Formula, Space group, Functional, Remark, ΔEf [eV per atom]
Y2Hf2Ni3, No. 166, DFT (LDA), doubtful: it includes the strain energy of another functional's geometry, -0.3
BaMnFeF7, No. 9, r2SCAN+U, -, -3.2